First-principles data

C15H10O3 (Cc, #9); r2SCAN+rVV10; distance to the next valence band: 0.01 eV
C8H10K2N2Zn (C2/c); r2SCAN+rVV10; distance to the next valence band: 0.16 eV
Rb2ZnPd2O6 (C2/m, #12); r²SCAN; distance to the next valence band: 0.00 eV
BaCuAs (P213); r2SCAN+rVV10; distance to the next valence band: 0.00 eV
Tl3Bi(PO4)2 (P-3m1); r²SCAN; distance to the next valence band: 0.04 eV
C10H7Br5O (P-1, #2); r2SCAN+rVV10; distance to the next valence band: 0.09 eV
CaAg2F8 (I422); r²SCAN; distance to the next valence band: 0.09 eV
RaPa2N4 (Fd-3m, #227); r²SCAN; distance to the next valence band: 0.00 eV
Zn2TeO5 (C2/c, #15); r²SCAN; distance to the next valence band: 0.22 eV
CaBiF5 (P2_1/c, #14); r²SCAN; distance to the next valence band: 0.00 eV
Cs3RbZn2Ge2 (Pm, #6); r²SCAN; distance to the next valence band: 0.84 eV
Bi6TiV2O16 (C2, #5); r²SCAN; distance to the next valence band: 0.07 eV
Ca7H12Br2 (P-6, #174); r²SCAN; distance to the next valence band: 0.00 eV
AgAuAl2Te4 (I-4); r2SCAN+rVV10; distance to the next valence band: 0.12 eV
FrHBr2 (C2/c); r2SCAN+rVV10; distance to the next valence band: 0.00 eV
CaGeN2 (Pna2_1, #33); r²SCAN; distance to the next valence band: 0.00 eV